Computed values

| Formula | Symmetry | System | Functional | Remark | Calculated optical band gap energy [eV] | measured |
|---|---|---|---|---|---|---|
| BSb | F-43m | on the r2SCAN structure | r2SCAN with independent particles and HSE06's gap, where absorption reaches 1 per μm | by direct transitions alone, 2.26 eV above the indirect gap | 3.50 | - |
| Cs2Hg3I8 | Cm | r2SCAN+rVV10 optimized structure | G0W0 and the Bethe-Salpeter equation, for the lowest exciton, which may be dark or indirect | - | 3.00 | - |
| matlockite-type bismuth(III) oxyiodide | - | r2SCAN+rVV10 optimized structure | r2SCAN+rVV10 with independent particles and HSE06's gap, where absorption reaches 1 per μm | by direct transitions alone, 0.52 eV above the indirect gap | 2.86 | band gap = 1.8 eV (PbFCl type, approximate) |